Simulation summary

At the r2SCAN+U+rVV10 and HSE06 level, K2Ni(CO3)2·4H2O (P21/c) shows a static ε_r of 5.5.
According to GGA-PBEsol, Ga5AlN6 (C222) has a static ε_r of 10.1.
According to r2SCAN meta-GGA, Ag3NbS2TeSe (Cm) (biaxial ε_∥ = -1%, (001) plane) has a static ε_r of 5.9.
According to GGA-PBEsol, Rb2PdH4 (rubidium palladium hydride) (P42/mnm) has a static ε_r of 6.0.